monoclinic MnKSbSe$_{3}$ in No. 11
functional: r2SCAN+rVV10
sizes of spin moments (with spin-orbit coupling, Mn): 4.13 μB

trigonal SnRhAcO$_{6}$ in No. 163
functional: r²SCAN
sizes of spin moments (with spin-orbit coupling, Rh): 0.92 μB
net spin moment (with spin-orbit coupling): 1.98 μB per formula unit

Fr2RbRuF6 in Fm-3m
functional: r²SCAN
sizes of spin moments (with spin-orbit coupling, Ru): 0.64 μB
net spin moment (with spin-orbit coupling): 0.99 μB per formula unit

Cs4NpCl7 in C2/m
functional: r2SCAN+rVV10
sizes of spin moments (with spin-orbit coupling, Np): 3.52 μB

monoclinic HfCr$_{2}$TlO$_{8}$ in No. 13
functional: r2SCAN+U
sizes of spin moments (with spin-orbit coupling, Cr): 0.44 μB
net spin moment (with spin-orbit coupling): 1.00 μB per formula unit

monoclinic UGa$_{2}$PbCl$_{8}$ in No. 10
functional: r2SCAN+rVV10
sizes of spin moments (with spin-orbit coupling, U): 1.76 μB
net spin moment (with spin-orbit coupling): 1.90 μB per formula unit

monoclinic Pu$_{4}$LaS$_{5}$ in No. 12
functional: r²SCAN
sizes of spin moments (with spin-orbit coupling, Pu): 4.76 μB

orthorhombic Cm$_{2}$MoN$_{4}$ in No. 70
functional: r²SCAN
sizes of spin moments (with spin-orbit coupling, Cm): 6.19 μB

VPdAu2 in P21/m
functional: r²SCAN
sizes of spin moments (with spin-orbit coupling, V): 2.09 μB

orthorhombic Pt$_{5}$Rh in No. 65
functional: r²SCAN
sizes of spin moments (with spin-orbit coupling, Rh): 0.90 μB
sizes of spin moments (with spin-orbit coupling, Pt): 0.35 μB
net spin moment (with spin-orbit coupling): 2.56 μB per formula unit

monoclinic Pu$_{2}$ScRb$_{3}$Te$_{6}$ in No. 12
functional: r2SCAN+rVV10
sizes of spin moments (with spin-orbit coupling, Pu): 4.79 μB

monoclinic Pt$_{7}$Pd$_{5}$ in No. 12
functional: r²SCAN
sizes of spin moments (with spin-orbit coupling, Pd): 0.00 μB
sizes of spin moments (with spin-orbit coupling, Pt): 0.00 μB
net spin moment (with spin-orbit coupling): 0.00 μB per formula unit

triclinic Sn$_{2}$TiRbCl$_{8}$ in No. 2
functional: r2SCAN+U+rVV10
sizes of spin moments (with spin-orbit coupling, Ti): 0.81 μB
net spin moment (with spin-orbit coupling): 1.00 μB per formula unit

monoclinic PuPb$_{2}$TlCl$_{8}$ in No. 10
functional: r2SCAN+U
sizes of spin moments (with spin-orbit coupling, Pu): 4.56 μB
net spin moment (with spin-orbit coupling): 4.86 μB per formula unit

tetragonal AuCo$_{2}$Ti in No. 123
functional: r²SCAN
sizes of spin moments (with spin-orbit coupling, Ti): 0.70 μB
sizes of spin moments (with spin-orbit coupling, Co): 1.12 μB
net spin moment (with spin-orbit coupling): 1.04 μB per formula unit

TlCuPuSe3 in Cmcm
functional: r2SCAN+rVV10
sizes of spin moments (with spin-orbit coupling, Pu): 4.06 μB
net spin moment (with spin-orbit coupling): 3.88 μB per formula unit